DFT results

Calculations on ScAl<sub>3</sub>N<sub>4</sub> [Pm, monoclinic] with PET-MAD-S 1.6+D3(BJ) (machine-learned potential) yield a cell volume of 89.84 Å³, a number of atoms in the cell of 8 and a volume per atom of 11.23 Å³.
With PBE+D3(BJ), we obtain for In<sub>3</sub>GaSe<sub>3</sub>S [P3m1, trigonal] a unit cell volume of 219.4 Å³ and a number of formula units Z of 1.
Calculations on CuAsTe [Pnma, orthorhombic] with SevenNet-l3i5 (machine-learned potential) yield a volume of the conventional unit cell of 307.3 Å³, a number of formula units Z of 4 and a volume per atom of 25.60 Å³.
With r2SCAN, we obtain for NaLa<sub>12</sub>Sn<sub>2</sub>VO<sub>24</sub> [P1, triclinic] a unit cell volume of 663.2 Å³ and a number of formula units Z of 1.
Calculations on WTaFe<sub>2</sub> [Fm-3m, cubic] with r2SCAN yield a conventional cell volume of 223.7 Å³ and a number of atoms in the cell of 16.
Calculations on Ga<sub>2</sub>MoSe<sub>6</sub> [P1, triclinic] with r2SCAN+rVV10 yield a volume of the conventional unit cell (36 atoms) of 887.8 Å³.
With HSE06, we obtain for ZrNbCSn [P-3m1, trigonal] a unit cell volume (8 atoms) of 133.6 Å³.
With r2SCAN, we obtain for Mn<sub>2</sub>TiO<sub>6</sub> [P-31m, trigonal] a volume of the conventional unit cell (9 atoms) of 84.96 Å³ and a volume per atom of 9.440 Å³.
Calculations on Ge [Cmcm, orthorhombic] with rVV10 yield a volume of the unit cell (4 atoms) of 84.15 Å³.
With r2SCAN+rVV10, we obtain for Bi<sub>2</sub>AsSe [R-3m, rhombohedral] a volume of the conventional unit cell (hexagonal axes, 12 atoms) of 325.6 Å³ and a volume per atom of 27.13 Å³.
With PBEsol, we obtain for Zr<sub>3</sub>Sn<sub>3</sub>N<sub>8</sub> [R-3m, rhombohedral] a cell volume V (hexagonal axes) of 558.0 Å³ and a number of formula units Z of 3.
Calculations on rutile NbO<sub>2</sub> [P4<sub>2</sub>/mnm, tetragonal] with PBEsol yield a unit cell volume (6 atoms) of 69.93 Å³.
With r2SCAN, we obtain for BaMgO<sub>2</sub> [P4/nmm, tetragonal] a unit cell volume (Z = 2) of 120.8 Å³.
With PBE+D3(BJ), we obtain for GeSiSb<sub>2</sub> [R3m, rhombohedral] a volume of the unit cell (hexagonal axes) of 375.5 Å³ and a number of atoms in the cell of 12.
With RPBE, we obtain for BeMg<sub>3</sub>S<sub>3</sub>Se [R3m, rhombohedral] a unit cell volume (hexagonal axes, Z = 3) of 544.3 Å³ and a volume per atom of 22.68 Å³.
Calculations on hcp Cu [P63/mmc] with r2SCAN yield a unit cell volume (2 atoms) of 23.00 Å³.